Simulation summary

CaZn3Fe8O16 [C2] by r2SCAN+U -> unit-cell volume (Z = 4) 1235 Å³, volume per atom 11.03 Å³
Cd2 Hg1 S1 Se1 Te1 [C2] by PET-OMat-S (machine-learned potential) -> unit-cell volume (24 atoms) 740.5 Å³, volume per atom 30.85 Å³
Ag3 Ir2 [R-3m] by r2SCAN+rVV10 -> unit-cell volume (hexagonal axes, Z = 3) 232.9 Å³
ZrWSe2Te2 [P2/m] by vdW-DF3-opt2 -> unit-cell volume 148.5 Å³, number of atoms in the cell 6
Cu1 Pt5 Si1 [P4/mmm] by HSE06 hybrid DFT -> unit-cell volume (7 atoms) 104.5 Å³
Ir2 Nb3 Ta3 [Pmm2] by r2SCAN meta-GGA -> unit-cell volume 136.2 Å³, number of formula units Z 1
Cl1 Cs2 F2 O6 P2 Sc1 [P-3m1] by r2SCAN meta-GGA -> unit-cell volume (14 atoms) 264.0 Å³
anti-K2NiF4-type Ca₄Bi₂O by r2SCAN+rVV10 -> unit-cell volume (Z = 2) 365.0 Å³
Li1 Sb1 Sr1 [P6₃/mmc] by r2SCAN meta-GGA -> unit-cell volume (6 atoms) 169.5 Å³
GaNbO4 [F-43m] by WC -> unit-cell volume (24 atoms) 610.5 Å³
Ac1 Cr2 K1 O8 [P-3m1] by r2SCAN meta-GGA -> unit-cell volume (Z = 1) 232.9 Å³
Bi2 Se6 Sn3 [P-31m] by r2SCAN meta-GGA -> unit-cell volume (11 atoms) 326.9 Å³
Sb1 Ta1 [P-6m2] by r2SCAN+rVV10 -> unit-cell volume (Z = 1) 41.58 Å³
NH₃ (ammonia) [P2₁3] by r2SCAN+rVV10 -> unit-cell volume (16 atoms) 116.8 Å³, volume per atom 7.300 Å³
Ba2 P2 Sc1 [Ibam] by r2SCAN+rVV10 -> unit-cell volume (Z = 4) 601.2 Å³, volume per atom 30.06 Å³
Li1 N2 Rb1 Si1 [Cccm] by HSE06 hybrid DFT -> unit-cell volume (Z = 4) 284.6 Å³
Ti4TaCo5 [P4/mmm] by SevenNet-0 (machine-learned potential) -> unit-cell volume 134.3 Å³, number of formula units Z 1, volume per atom 13.43 Å³
Co3 Mo1 Ti4 [P4/mmm] by HSE06 hybrid DFT -> unit-cell volume (Z = 1) 108.1 Å³
Mg1 Se2 Te3 Zn4 [R3m] by HSE12 -> unit-cell volume (hexagonal axes, 30 atoms) 820.1 Å³
La4GePTe2 [Cmmm] by PET-MAD-S 1.6 (machine-learned potential) -> unit-cell volume (Z = 2) 511.0 Å³, volume per atom 31.94 Å³
Ir1 Ru1 V2 [Immm] by r2SCAN meta-GGA -> unit-cell volume 217.1 Å³, number of atoms in the cell 16
2H-copper gallium oxide by MACE-MPA-0 (machine-learned potential) -> unit-cell volume 91.81 Å³, number of formula units Z 2, volume per atom 11.48 Å³
Be4 K1 Li2 Na1 P1 Sb3 [Cm] by r2SCAN meta-GGA (remark: doubtful: this method may have relaxed the cell to another structure than the given one) -> unit-cell volume (24 atoms) 482.4 Å³
Zn2ZrTiO6 [C2/m] by MACE-MPA-0+D3(BJ) (machine-learned potential) -> unit-cell volume 253.6 Å³, number of formula units Z 2
BaPbZnO2Br2 [Cm] by DFT (PBEsol) -> unit-cell volume 315.8 Å³, number of atoms in the cell 14
Gd1 I1 O1 [Pmmn] by DFT (PBE) -> unit-cell volume (Z = 2) 186.0 Å³
Ga3 O6 Sc1 [Cm] by MACE-MPA-0+D3(BJ) (machine-learned potential) -> unit-cell volume 226.5 Å³, number of formula units Z 2, volume per atom 11.32 Å³
Ir1 Ru5 [R32] by r2SCAN meta-GGA -> unit-cell volume (hexagonal axes, Z = 3) 244.9 Å³
As1 Cu4 K1 S4 [P2₁] by BLYP (remark: it relaxed far from the starting structure) -> unit-cell volume 460.4 Å³, number of formula units Z 2
Ge1 O4 Si1 [I-4m2] by rigid-ion Morse (force field) -> unit-cell volume (12 atoms) 114.9 Å³
Mg5 S2 Se3 [C2/m] by r2SCAN+rVV10 -> unit-cell volume 383.0 Å³, number of formula units Z 2
Cd4 S3 Te1 [R3m] by DFT-LDA -> unit-cell volume (hexagonal axes, 24 atoms) 632.2 Å³